DFT results

Li7PaSe6 [R3] by r2SCAN shifted to the HSE06 gap → onset of direct absorption at 1 per μm 3.00 eV, computed onset above band gap 0.08 eV, onset of direct absorption at 10 per μm 3.25 eV, direct absorption at 589 nm 0.00 per μm, efficiency of an ideal solar cell 0.5 μm thick by direct absorption 4.2 %
Cs2PBr5 [I4mm] by r2SCAN+rVV10 shifted to the HSE06 gap → onset of direct absorption at 1 per μm 3.36 eV, computed onset above band gap 0.27 eV, onset of direct absorption at 10 per μm 3.40 eV, direct absorption at 589 nm 0.00 per μm, efficiency of an ideal solar cell 0.5 μm thick by direct absorption 1.8 %
PbBi6O4(PO4)4 [P-1] by r2SCAN shifted to the HSE06 gap → onset of direct absorption at 1 per μm 4.85 eV, computed onset above band gap 0.15 eV, onset of direct absorption at 10 per μm 5.24 eV, direct absorption at 589 nm 0.00 per μm, efficiency of an ideal solar cell 0.5 μm thick by direct absorption 0.0 %
Cs4NaHf3H2F19 [P2_1/m] by r2SCAN shifted to the HSE06 gap → onset of direct absorption at 1 per μm 9.37 eV, computed onset above band gap 0.20 eV, onset of direct absorption at 10 per μm 9.61 eV, direct absorption at 589 nm 0.00 per μm, efficiency of an ideal solar cell 0.5 μm thick by direct absorption 0.0 %
LiBaNb2O6F [I-4m2] by r2SCAN shifted to the HSE06 gap → onset of direct absorption at 1 per μm 4.13 eV, computed onset above band gap 0.80 eV, onset of direct absorption at 10 per μm 4.34 eV, direct absorption at 589 nm 0.00 per μm, efficiency of an ideal solar cell 0.5 μm thick by direct absorption 0.0 %
C15H17N3O2 [P2_1] by r2SCAN+rVV10 shifted to the HSE06 gap → onset of direct absorption at 1 per μm 4.34 eV, computed onset above band gap 0.04 eV, onset of direct absorption at 10 per μm 4.45 eV, direct absorption at 589 nm 0.00 per μm, efficiency of an ideal solar cell 0.5 μm thick by direct absorption 0.0 %
Rb(NH3)2Cl [Ibam] by r2SCAN+rVV10 shifted to the HSE06 gap → onset of direct absorption at 1 per μm 6.64 eV, computed onset above band gap 0.55 eV, onset of direct absorption at 10 per μm 7.45 eV, direct absorption at 589 nm 0.00 per μm, efficiency of an ideal solar cell 0.5 μm thick by direct absorption 0.0 %
tetragonal Rb2KScF6 by r2SCAN shifted to the HSE06 gap → onset of direct absorption at 1 per μm 9.02 eV, computed onset above band gap 0.20 eV, onset of direct absorption at 10 per μm 9.43 eV, direct absorption at 589 nm 0.00 per μm, efficiency of an ideal solar cell 0.5 μm thick by direct absorption 0.0 %
Cs2FeF5 [P4/mmm] by r2SCAN+U shifted to the HSE06 gap → onset of direct absorption at 1 per μm 5.79 eV, computed onset above band gap 0.89 eV, onset of direct absorption at 10 per μm 6.28 eV, direct absorption at 589 nm 0.00 per μm, efficiency of an ideal solar cell 0.5 μm thick by direct absorption 0.0 %
ScSBr [Pmmn] by r2SCAN+rVV10 shifted to the HSE06 gap → onset of direct absorption at 1 per μm 3.37 eV, computed onset above band gap 0.29 eV, onset of direct absorption at 10 per μm 3.70 eV, direct absorption at 589 nm 0.00 per μm, efficiency of an ideal solar cell 0.5 μm thick by direct absorption 1.8 %
C2H12Br4HgN2O [P2_1/m] by r2SCAN+rVV10 shifted to the HSE06 gap → onset of direct absorption at 1 per μm 3.61 eV, computed onset above band gap 0.04 eV, onset of direct absorption at 10 per μm 3.88 eV, direct absorption at 589 nm 0.00 per μm, efficiency of an ideal solar cell 0.5 μm thick by direct absorption 0.8 %
C10H20O7 [P-1] by r2SCAN+rVV10 shifted to the HSE06 gap → onset of direct absorption at 1 per μm 7.20 eV, computed onset above band gap 0.37 eV, onset of direct absorption at 10 per μm 8.23 eV, direct absorption at 589 nm 0.00 per μm, efficiency of an ideal solar cell 0.5 μm thick by direct absorption 0.0 %